Calculated properties

## SrCa₂Te₃ (strontium calcium telluride) (Immm), iodine-on-tellurium substitution, site 4j at 0.5 0 0.17
HSE06 results
remark: further charges may be stable
(+/0) level relative to the valence band maximum: 2.29 eV
(+/0) level's depth below the conduction band minimum: 0.04 eV

## (1 0 0)-oriented ordered Cd₀.₆Zn₀.₄S surface (C2), 8.9 Å film
HSE06 results
theoretical electronic band gap: 2.3 eV

## CaSc₂TiO₆ (calcium scandium titanium oxide) (R3), missing scandium atom, site 3a at 0 0 0.72
r2SCAN with HSE06 band edges results
remark: further charges may be stable
(0/3-) level relative to the valence band maximum: 1.57 eV
(0/3-) level's depth below the conduction band minimum: 3.63 eV

## CoMnO₃ (cobalt manganese oxide) (R3̄)
r2SCAN results
Weiss temperature θW: -267 K